DFT results

Within PET-OMat-S (machine-learned potential), Cu2Te (P4_32_12) is found to have a volume of the unit cell of 233.3 Å³ and a number of atoms in the cell of 12.

Within DFT (PBE), FeRu3Zn2Si2 (I4mm) is found to have a volume of the unit cell of 207.4 Å³ and a number of atoms in the cell of 16.

Within DFT (PBE), KInSe2 (I4/mcm) is found to have a volume of the conventional unit cell of 480.6 Å³ and a number of formula units Z of 4.

CrOF2 (P4/mmm) was studied in MACE-MPA-0 (machine-learned potential) (remark: not the ground state), where its cell volume V equals 55.32 Å³, its number of atoms in the cell equals 4 and its volume per atom equals 13.83 Å³.

Within PET-OMat-S (machine-learned potential), BaMgPH (P3m1) is found to have a unit cell volume of 86.18 Å³, a number of atoms in the cell of 4 and a volume per atom of 21.55 Å³.

Within DFT (PBEsol), Ca2CdPSb (Cmc21) is found to have a unit cell volume (Z = 4) of 518.8 Å³.

Within PET-OMAD-S (machine-learned potential), Zn2Al (C2/c) is found to have a cell volume V of 182.9 Å³, a number of atoms in the cell of 12 and a volume per atom of 15.25 Å³.

Within r2SCAN meta-GGA, ScZrNb13 (I4mm) is found to have a volume of the conventional unit cell (Z = 2) of 563.7 Å³ and a volume per atom of 18.79 Å³.

Within DFT (PBEsol), In5BP4Sb2 (Cm) is found to have a cell volume V (Z = 2) of 605.7 Å³.

wurtzite BP (P6_3mc) was studied in PET-OMAD-S (machine-learned potential), where its cell volume V equals 46.21 Å³ and its number of atoms in the cell equals 4.

Within PET-MAD-S 1.6 (machine-learned potential), GaAl3P2N6 (P3m1) is found to have a unit cell volume of 130.0 Å³ and a number of formula units Z of 1.

C12H10Cl2HgN2O4 (P-1) was studied in rVV10, where its volume of the unit cell equals 344.1 Å³, its number of formula units Z equals 1 and its volume per atom equals 11.10 Å³.

Within HSE06 hybrid DFT, MgO3 (Aea2) is found to have a volume of the conventional unit cell (16 atoms) of 149.9 Å³.

Within DFT (PBE), L10 NiCu is found to have a conventional cell volume (2 atoms) of 22.71 Å³ and a volume per atom of 11.35 Å³.

Within HSE06+D3, GeSb4Se7 (P-3m1) is found to have a conventional cell volume of 296.4 Å³ and a number of atoms in the cell of 12.

Pd3Ge (I-4) was studied in r2SCAN meta-GGA, where its unit cell volume (Z = 8) equals 481.9 Å³.